First-principles data

[PBEsol] SrInFeF6 in P3m1 (remark: another spin order may be lower): total magnetic moment per formula unit = 5.00 μB
[PBE] trigonal W2Al in #164: total magnetic moment per formula unit = 0.00 μB
[HSE06] orthorhombic Ag2W6O19 in #36: total magnetic moment per formula unit = 0.00 μB
[r2SCAN+U] cubic CrF3 in #227: total magnetic moment per formula unit = 0.00 μB
[r2SCAN] tetragonal NaAg2PS4 in #121: total magnetic moment per formula unit = 0.00 μB
[r2SCAN] tetragonal NaMnC in #129: total magnetic moment per formula unit = 0.00 μB
[HSE06] Sr7HgZn16O24 in P2/m: total magnetic moment per formula unit = 0.00 μB
[r2SCAN] cubic KSbF6 in #206: total magnetic moment per formula unit = 0.00 μB
[r2SCAN+rVV10] trigonal ScCoBi7 in #156: total magnetic moment per formula unit = 0.00 μB
[r2SCAN] tetragonal GeO2 in #122: total magnetic moment per formula unit = 0.00 μB
[PBE] Tm3NbO7 in Cm (remark: 4f moments left out): total magnetic moment per formula unit = 0.00 μB
[r2SCAN] tetragonal Mn4Al in #92: total magnetic moment per formula unit = 0.00 μB
[r2SCAN] orthorhombic CaY2HfSe6 in #43: total magnetic moment per formula unit = 0.00 μB
[r2SCAN] Na3Cd2RhO6 in C2/m: total magnetic moment per formula unit = 0.00 μB
[r2SCAN] orthorhombic Zr2Ti3Ge4 in #62: total magnetic moment per formula unit = 0.00 μB
[r2SCAN] Y2Cr2C3 in C2/m: total magnetic moment per formula unit = 0.00 μB